First-principles data

Hf₂Te₃ (P6₃/mmc) was studied in r2SCAN+rVV10, where its incompressibility equals 34 GPa.
AuAgSe₄ (P2₁/m) was studied in r²SCAN, where its incompressibility equals 32 GPa.
Within r2SCAN+rVV10, TaBiF₈ (P2₁/m) is found to have an incompressibility of 32 GPa.
Al₄Ag₃ (R3̄m) was studied in r2SCAN+D4, where its incompressibility equals 105 GPa.
Within r²SCAN, CuSmSrS₃ (Pnma) is found to have an incompressibility of 58 GPa.
ZnY₆Sb₂ (P6̄2m) was studied in r2SCAN+rVV10, where its incompressibility equals 63 GPa.
Al₇Hf₆ (R3̄m) was studied in r²SCAN, where its incompressibility equals 125 GPa.
Within r²SCAN, Ga₄Pt₁₃La₆ (Im3̄m) is found to have an incompressibility of 139 GPa.